First-principles data

Ca2La2O5 [Cmce] / DFT-HSE06 / cell volume: 530.6 Å³ / number of formula units Z: 4 / volume per atom: 14.74 Å³
Ca3GaN3 [P4/mmm] / rev-vdW-DF2 / cell volume: 114.2 Å³ / number of atoms in the cell: 7
AgCu [P63/mmc] / optB88-vdW / unit cell volume: 68.07 Å³ / number of atoms in the cell: 4
CdZnS2 [P3m1] / Stillinger-Weber (force field) / cell volume V: 88.62 Å³ / number of formula units Z: 1 / volume per atom: 22.16 Å³
NbRu3O8 [C2/m] / WC / cell volume V (24 atoms): 259.0 Å³
NbMo [Pm-3m] / r2SCAN-L / unit cell volume: 33.67 Å³ / number of atoms in the cell: 2
silver indium ditelluride (AgInTe2) [P3m1] / DFT-r2SCAN / volume of the conventional unit cell: 137.6 Å³ / number of atoms in the cell: 4 / volume per atom: 34.40 Å³
SnSi5Ge6 [P3m1] / GFN1-xTB (tight binding) / conventional cell volume (Z = 1): 286.2 Å³